Simulation summary

| Compound | Space group | Functional | Volume of the unit cell (hexagonal axes, 24 atoms) [Å³] |
|---|---|---|---|
| CoFe6Ge | R-3m, no. 166 | r2SCAN | 283.2 |